WSiC2 [No. 115] / PET-OMAD-S (machine-learned potential) (remark: doubtful: the cell is unstable against strain in DFT) / bulk modulus 233 GPa